DFT results

formula; space group; case; theory; harmonic phonon specific heat Cph at 298 K using the r2SCAN functional [J/(mol K)]
Ba5I4Si; I4/m; -; r2SCAN, harmonic, at constant volume; 245
Ba2HfS4; I4/mmm; -; r2SCAN+rVV10, harmonic, at constant volume; 163.8
CaNi31; I4/mmm; -; r2SCAN, harmonic, at constant volume; 736
LuCdAsSe; P3m1; -; r2SCAN+rVV10, harmonic, at constant volume; 96.4
Ba2ThSe4; Pbam; -; r2SCAN+rVV10, harmonic, at constant volume; 170.1
MgTi4N5; Immm; element: N; r2SCAN, harmonic, at constant volume; 181
CdAu2SnSeS3; Cm; -; r2SCAN+rVV10, harmonic, at constant volume; 186.4
HgZnSn2Sb4; I-4; -; r2SCAN+rVV10, harmonic, at constant volume; 192.8
NiPtP4; P21/c; element: Pt; r2SCAN, harmonic, at constant volume; 123.6
BaS7; C2; element: Ba; r2SCAN, harmonic, at constant volume; 178.4
Ni3PtZn4; P4/mmm; -; r2SCAN, harmonic, at constant volume; 188.0
CaGe2Pd4; P42/mnm; element: Pd; r2SCAN, harmonic, at constant volume; 166.6
HfO5Y2; Cmcm; -; r2SCAN, harmonic, at constant volume; 157.6
Fe2Co3Ga; P-3m1; -; r2SCAN, harmonic, at constant volume; 135.0
cristobalite-type BPO4; I-4; element: B; r2SCAN, harmonic, at constant volume; 76.8
Al3AuLa; I4mm; element: Au; r2SCAN, harmonic, at constant volume; 114.5